With HSE, we obtain for K$_2$RhH$_2$F$_8$ [#14] a calculated least direct gap of 2.57 eV. Calculations on Ba2Pt4SnAs3 [P-4m2] with r²SCAN yield a plasma frequency of 3.92 eV, a rms Fermi velocity of 4.62 ×10⁵ m/s, a resistivity times mean free path of 16.1 ×10⁻¹⁶ Ω m², a lowest plasma frequency of 2.49 eV, a highest plasma frequency of 4.46 eV and a resistivity times mean free path along best axis of 12.8 ×10⁻¹⁶ Ω m². With PBE0, we obtain for a Cu atom occupying a Zn lattice site complexed with a N atom occupying an O lattice site in ZnO (remark: the host may rearrange around N_O(+3)) a binding energy (positive if they attract) (Cu_Zn(0) + N_O(+3) → Cu_Zn–N_O(+3)) of 1.03 eV. With MS1, we obtain for In$_3$S$_4$ [#141] a density of states within about 0.4 eV of the Fermi level of 0.324 states/eV per atom. Calculations on a (10-1)-oriented MgGe(PO$_4$)$_2$ surface [#12] (O-terminated, with 3 O beneath) with r²SCAN yield a calculated gap at face of 3.25 eV. With DD-RSH-CAM, we obtain for interstitial Cr in tetragonal BaTiO3 [P4mm] (remark: By its imaginary polar vibration the perfect crystal would distort at 0 K, and these numbers are for the undistorted form) a zero phonon line (electron capture at charge +3) of 2.43 eV, a relaxation energy (electron capture at charge +3) of 1.11 eV, a mean phonon energy (electron capture at charge +3) of 83 meV, a lower bound on the Huang Rhys factor (electron capture at charge +3) of 13.4, a classical barrier to nonradiative capture (electron capture at charge +3) of 0.40 eV and an emission peak if radiative (electron capture at charge +3) of 1.33 eV. With HSE, we obtain for LiAg(BF4)2 [P-3m1] a calculated band gap of 6.28 eV. With r²SCAN+rVV10 shifted to the HSE06 gap, we obtain for K2PaSe3 [C2/m] a calculated onset above band gap of 0.06 eV, an onset of direct absorption at 10 per μm of 4.53 eV, a direct absorption at 589 nm of 0.00 per μm and an efficiency of an ideal solar cell 0.5 μm thick by direct absorption of 6.6 %. Calculations on AlZr$_6$N$_8$ [#225] with r²SCAN yield a contrast of the reflectance between polarisations at 633 nm of 0 points, a mean ε2 of the transitions between bands from 800 to 2500 nm of 0.4, a mean absorption of a small sphere in water from 700 to 1350 nm of 33.5 μm² per μm³ and a mean absorption of a small sphere in water from 400 to 700 nm of 10.9 μm² per μm³. With MACE-MPA-0 (machine-learned potential), we obtain for MnAg4Au4Cu2 [Cm] a transverse speed of sound in a polycrystal of 1.513 km/s and an elastic Debye temperature of 198.6 K. Calculations on RuGe [#221] with GGA-PBEsol (remark: doubtful: differences from other cells or methods may come from unequal k-meshes, smearings or other settings) yield a mean linear thermal expansion coefficient at 300 K of 9.025 10⁻⁶/K and a mean Grüneisen parameter at 300 K of 2.273. Calculations on V$_2$(PO$_4$)$_3$ [#2] with r²SCAN+U yield a bulk over shear modulus of 1.34, a longitudinal sound speed of 6.41 km/s, a transverse sound speed of 3.92 km/s, a mean sound speed of 4.33 km/s, a Debye temperature of 553 K and a minimum lattice thermal conductivity of 1.5 W/(m K).